Calculated properties

In3Zn4AgBa2 (space group P-4m2, #115) by DFT-r2SCAN => absorption cross section per particle volume (C_abs/V) for a small sphere immersed in water, 400 to 700 nm 20 μm²/μm³, absorption cross section per particle volume (C_abs/V) for a small sphere immersed in water, 700 to 1350 nm 5.5 μm²/μm³
Pt3Ca5 (space group I4/mcm, #140) by DFT-r2SCAN => electron occupation of the 5d subshell per platinum atom 9.5, occupied Pt 5d band center relative to the Fermi level -2.92 eV
NaKS (space group Pnma, #62), F_S by DFT-HSE06 => (0/+1) charge transition level above the VBM 2.94 eV, donor ionization energy (0/+1) 0.67 eV
VNaO2F2 (space group P21, #4), Mg_Na, at the defect's most favorable μ limit by r2SCAN with HSE06 band edges (remark: further charges may be stable) => formation energy with the Fermi level at midgap -0.32 eV
NaTlCa2Cl8 (space group P2/m) by r2SCAN+rVV10 => volume 26.6 A^3/atom
FeTe5 (space group Cmmm) by DFT-PBEsol => DOS near EF (about ±0.2 eV) 0.844 states/eV per atom, spin polarization near the Fermi level -35.38 %, maximum site-projected spin moment 1.773 μ_B, mL (most magnetic element) 0.159 μ_B
MnCu3Te4 (space group P-43m, #215) by r2SCAN+rVV10 => unsigned on-site spin magnetic moment (Mn, w/ SOC) 3.89 μ_B
Eu2NaO3 (space group Immm, #71) by DFT-HSE06 => calculated energy gap 0.00 eV
amorphous Ti0.65Zr0.27Si0.08O2 by r2SCAN+rVV10 (remark: a learned potential made the glass) => specific heat capacity in the harmonic approximation at 100 K 0.214 J g⁻¹ K⁻¹, specific heat capacity in the harmonic approximation at 150 K 0.350 J g⁻¹ K⁻¹, specific heat capacity in the harmonic approximation at 200 K 0.458 J g⁻¹ K⁻¹, specific heat capacity in the harmonic approximation at 250 K 0.540 J g⁻¹ K⁻¹, specific heat capacity in the harmonic approximation at 300 K 0.601 J g⁻¹ K⁻¹, specific heat capacity in the harmonic approximation at 400 K 0.681 J g⁻¹ K⁻¹
cubic TaN(100)/monoclinic Ga2Se3(010) Schottky contact by r2SCAN+rVV10 with HSE06 band edges (remark: this method failed a lab check: a barrier's change between two metals on one substrate) => electron barrier height 0.806 eV, hole barrier height 1.25 eV
amorphous Si78Mg14Ge8 oxide by r2SCAN+rVV10 (remark: a learned potential made the glass) => density 2.469 g cm⁻³, Young modulus 66.515 GPa, mean number of nearest neighbours around a cation 4.057, average bond distance 1.691 angstrom, per-atom formation energy -2.849 eV/atom
AlMo2V5 (space group I4/mmm, #139) by DFT-r2SCAN => bulk modulus K 207 GPa
CuIrHf2 (space group Fm-3m, #225) by DFT-r2SCAN => ε2 at 3 eV excluding the intraband (Drude) term 6.1, ε2 at 5 eV excluding the intraband (Drude) term 15
Ni2Zr6ON (space group C2/m, #12) by DFT-r2SCAN => average distance from O to its 6 nearest neighbors 2.307 angstrom, average distance from N to its 6 nearest neighbors 2.277 angstrom
GaSrPO (space group P3m1, #156) by MACE-MPA-0 (machine-learned potential) => lowest optical phonon frequency at Γ (imaginary shown as negative) 93.06 cm^-1
Zr4C2BiP (space group P-6m2) by DFT-r2SCAN => carbon electric field gradient (Vzz) 0.21 ×10²¹ V/m², quadrupole asymmetry parameter for carbon 0.00, bismuth electric field gradient (Vzz) -61.8 ×10²¹ V/m², quadrupole asymmetry parameter for bismuth 0.00, Bi NQCC (absolute value) 630 MHz, highest zero-field quadrupole resonance frequency of the Bi nuclei 105 MHz
CuRb2F5 (space group P4/mmm, #123) by DFT-r2SCAN => magnetic moment per atom 0.00 μ_B/atom
MnZrSi(210) surface (space group Pnma, #62) by DFT-r2SCAN => ΔE_ads of undissociated NH3 at the r²SCAN level -1.23 eV
CrWV4 (space group P4/mmm, #123) by DFT-HSE06 => volume 13.1 A^3/atom
ordered Hg0.5Cd0.5S (space group P3m1, #156) by r2SCAN+rVV10 => Hg-projected mean phonon frequency 56 cm^-1, Cd-projected mean phonon frequency 98 cm^-1, S-projected mean phonon frequency 245 cm^-1
CaMg3C4O12(01-12) surface (space group R32, #155), terminated by half a plane of O, with MgC, half a plane of O and O beneath by DFT-r2SCAN => surface energy γ 0.79 J/m^2
LaLuO3 (space group R-3), at 600 K by DFT-r2SCAN => frequency at which the normalised accumulated lattice thermal conductivity reaches 50% 47 cm^-1, frequency at which the normalised accumulated lattice thermal conductivity reaches 90% 139 cm^-1
scheelite-type HfGeO4(101) surface, film thickness 4.4 Å by DFT-HSE06 => E_vac − E_VBM 8.11 eV
Bi10Ca2O17 (space group P1, #1), As_i by the study of a defect (r2SCAN+rVV10, against HSE06's band edges) => E_form (mid-gap Fermi level, growth conditions favoring the defect) 1.77 eV, interstitial formation energy at mid-gap (elemental reference) 0.62 eV